First-principles data

compound  space group  functional  result
Hf6MnRh5  Immm  DFT-r2SCAN  nearest-neighbour bond length d(Hf–Rh) 2.74 angstrom; nearest-neighbour bond length d(Hf–Mn) 2.77 angstrom
AlGeN2Ti4  P-6m2  DFT-r2SCAN  nearest-neighbour bond length d(Ti–N) 2.08 angstrom; nearest-neighbour bond length d(Ti–Ge) 2.70 angstrom; nearest-neighbour bond length d(Ti–Al) 2.83 angstrom
CoGeSc  Pnma  DFT-r2SCAN  nearest-neighbour bond length d(Co–Ge) 2.38 angstrom; nearest-neighbour bond length d(Sc–Co) 2.70 angstrom
Se4TaTi  C2/m  r2SCAN+rVV10  nearest-neighbour bond length d(Ti–Se) 2.56 angstrom; nearest-neighbour bond length d(Ta–Se) 2.57 angstrom
Pd3PtTe8  C2/m  r2SCAN+rVV10  nearest-neighbour bond length d(Pt–Te) 2.69 angstrom; nearest-neighbour bond length d(Pd–Te) 2.70 angstrom
Li2NiP2S6  P312  DFT-r2SCAN  nearest-neighbour bond length d(P–S) 2.03 angstrom; nearest-neighbour bond length d(Ni–S) 2.48 angstrom; nearest-neighbour bond length d(Li–S) 2.59 angstrom
AmZn3P3  Cmcm  DFT-r2SCAN  nearest-neighbour bond length d(Zn–P) 2.31 angstrom; nearest-neighbour bond length d(Am–P) 2.86 angstrom
NaPbBiBr6  P-31c  r2SCAN+rVV10  nearest-neighbour bond length d(Bi–Br) 2.87 angstrom; nearest-neighbour bond length d(Na–Br) 2.97 angstrom; nearest-neighbour bond length d(Pb–Br) 3.02 angstrom
Fe6Ga6Gd  Immm  DFT-r2SCAN  nearest-neighbour spacing d(Fe–Fe) 2.50 angstrom; nearest-neighbour bond length d(Fe–Ga) 2.54 angstrom; nearest-neighbour bond length d(Gd–Ga) 2.88 angstrom
Al6CuFe5  Cmmm  DFT-r2SCAN  nearest-neighbour bond length d(Fe–Al) 2.58 angstrom; nearest-neighbour bond length d(Cu–Al) 2.59 angstrom
Al2Hf6Ru  P-62m  DFT-r2SCAN  nearest-neighbour bond length d(Hf–Ru) 2.65 angstrom; nearest-neighbour bond length d(Hf–Al) 2.94 angstrom
vanadium digermanide  P6222  DFT-r2SCAN  nearest-neighbour spacing d(Ge–Ge) 2.59 angstrom; nearest-neighbour bond length d(V–Ge) 2.59 angstrom
BaPrTcN4  P21/m  DFT-r2SCAN  nearest-neighbour bond length d(Tc–N) 1.78 angstrom; nearest-neighbour bond length d(Pr–N) 2.47 angstrom; nearest-neighbour bond length d(Ba–N) 2.83 angstrom
InNaP2S6  Fdd2  r2SCAN+rVV10  nearest-neighbour bond length d(P–S) 2.02 angstrom; nearest-neighbour bond length d(In–S) 2.58 angstrom; nearest-neighbour bond length d(Na–S) 2.85 angstrom
Ag2GaGeTe4  I-4  r2SCAN+rVV10  nearest-neighbour bond length d(Ga–Te) 2.64 angstrom; nearest-neighbour bond length d(Ag–Te) 2.75 angstrom; nearest-neighbour bond length d(Ge–Te) 2.75 angstrom
BiMg2Pd  Pmma  DFT-r2SCAN  nearest-neighbour bond length d(Mg–Pd) 2.74 angstrom; nearest-neighbour spacing d(Bi–Bi) 3.10 angstrom
NiAs-type RhBi  P63/mmc  DFT-r2SCAN  nearest-neighbour bond length d(Rh–Bi) 2.78 angstrom
Ba2S6UV  Fm-3m  DFT-r2SCAN  nearest-neighbour bond length d(V–S) 2.40 angstrom; nearest-neighbour bond length d(U–S) 2.57 angstrom; nearest-neighbour bond length d(Ba–S) 3.51 angstrom
InLaS3  P21/m  DFT-r2SCAN  nearest-neighbour bond length d(In–S) 2.51 angstrom; nearest-neighbour bond length d(La–S) 2.86 angstrom
CoGe2Rh  Pmc21  DFT-r2SCAN  nearest-neighbour bond length d(Co–Ge) 2.38 angstrom; nearest-neighbour bond length d(Rh–Ge) 2.42 angstrom
CoO6PbSe2  Pna21  r2SCAN+U  nearest-neighbour bond length d(Se–O) 1.66 angstrom; nearest-neighbour bond length d(Co–O) 2.02 angstrom; nearest-neighbour bond length d(Pb–O) 2.50 angstrom
2H-AlAuO2  -  DFT-r2SCAN  nearest-neighbour bond length d(Al–O) 1.92 angstrom; nearest-neighbour bond length d(Au–O) 2.11 angstrom
CrFe2Ir  I4/mmm  DFT-r2SCAN  nearest-neighbour bond length d(Cr–Ir) 2.64 angstrom; nearest-neighbour spacing d(Fe–Fe) 2.64 angstrom
Ba8Ga2Pt  C2/m  DFT-r2SCAN  nearest-neighbour bond length d(Ba–Pt) 3.37 angstrom; nearest-neighbour bond length d(Ba–Ga) 3.42 angstrom
Ba2LaPd4Sn3  P-4m2  DFT-r2SCAN  nearest-neighbour bond length d(Pd–Sn) 2.71 angstrom; nearest-neighbour bond length d(La–Pd) 2.90 angstrom; nearest-neighbour bond length d(Ba–Pd) 3.51 angstrom
Sr6P3O  Cmc21  r2SCAN+rVV10  nearest-neighbour bond length d(Sr–O) 2.35 angstrom; nearest-neighbour bond length d(Sr–P) 3.01 angstrom
D019 trinickel aluminide  -  DFT-r2SCAN  nearest-neighbour spacing d(Ni–Ni) 2.47 angstrom; nearest-neighbour bond length d(Ni–Al) 2.49 angstrom
Ag2Al3Zn2  C2/m  DFT-r2SCAN  nearest-neighbour spacing d(Zn–Zn) 2.64 angstrom; nearest-neighbour spacing d(Al–Al) 2.66 angstrom; nearest-neighbour bond length d(Zn–Al) 2.66 angstrom; nearest-neighbour bond length d(Ag–Al) 2.73 angstrom
NbV2Mo3  P4/mmm  DFT-r2SCAN  nearest-neighbour bond length d(V–Mo) 2.66 angstrom; nearest-neighbour bond length d(Nb–Mo) 2.75 angstrom
C15H15F3N2O2S  P-1  r2SCAN+rVV10  nearest-neighbour bond length d(H–N) 1.02 angstrom; nearest-neighbour bond length d(C–H) 1.08 angstrom; nearest-neighbour bond length d(C–O) 1.23 angstrom; nearest-neighbour bond length d(C–N) 1.33 angstrom; nearest-neighbour bond length d(C–F) 1.34 angstrom; nearest-neighbour spacing d(C–C) 1.36 angstrom
ClI5NpRb2  I4mm  r2SCAN+rVV10  nearest-neighbour bond length d(Np–Cl) 2.56 angstrom; nearest-neighbour bond length d(Np–I) 2.95 angstrom; nearest-neighbour bond length d(Rb–I) 4.01 angstrom
CeCs2S3  Cmcm  r2SCAN+rVV10  nearest-neighbour bond length d(Ce–S) 2.51 angstrom; nearest-neighbour bond length d(Cs–S) 3.47 angstrom